Computed values

- MgCaF4 (C2/c, monoclinic): r²SCAN cell volume V 293.5 Å³, number of formula units Z 4
- Ga2Au2Ba (I4/mmm, tetragonal): vdW-DF-C09 unit-cell volume 228.8 Å³, number of atoms in the cell 10
- HfHgF6 (R-3, rhombohedral): r²SCAN conventional cell volume (hexagonal axes) 390.5 Å³, number of atoms in the cell 24
- ordered Sb2Se1.5S1.5 (Pmc21, orthorhombic): r2SCAN+rVV10 conventional cell volume 518.2 Å³, number of atoms in the cell 20
- Co8Mo3Nb (P-4m2, tetragonal): MACE-MPA-0 (machine-learned potential) unit cell volume 146.8 Å³, number of formula units Z 1
- barium arsenide (P-3m1, trigonal): DFT-LDA volume of the unit cell 175.3 Å³, number of atoms in the cell 5
- IrRu4Nb3 (I4/mmm, tetragonal): r2SCAN+SOC cell volume 244.1 Å³, number of formula units Z 2
- PtRhTi (P63/mmc, hexagonal): HSE12s conventional cell volume 86.97 Å³, number of formula units Z 2
- HfSiS4 (I41/amd, tetragonal): r²SCAN volume of the conventional unit cell 500.9 Å³, number of formula units Z 4
- Sc2PdAl8 (P4/mmm): r²SCAN cell volume 188.4 Å³, number of formula units Z 1
- HfSr2S4 (Pbam, orthorhombic): PET-OMat-S (machine-learned potential) unit cell volume 353.3 Å³, number of atoms in the cell 14
- antiperovskite AlTi3C: GGA-PBEsol conventional cell volume 71.10 Å³, number of formula units Z 1